Task: estimate the r²SCAN, of the electrons alone result for BiGaO3 (Pm).
Answer: refraction index 2.256 and birefringence magnitude 0.254

Task: estimate the r²SCAN, of the electrons alone, at long wavelengths result for Na4Al3Si3O12Cl (P63).
Answer: refraction index 1.441 and birefringence magnitude 0.028
Experiment gives Na4Al3Si3O12Cl (sodalite, P-43n) a refractive index of 1.483 (at 589 nm, approximate).

Q: What does r²SCAN, of the electrons alone, at long wavelengths give for CsNaLi$_3$Cl$_5$ (Pm)?
A: The refraction index is 1.562 and the birefringence magnitude is 0.017.

Task: estimate the r²SCAN, of the electrons alone, at long wavelengths result for AgBiO2 (P21/m).
Answer: refraction index 2.392 and birefringence magnitude 0.252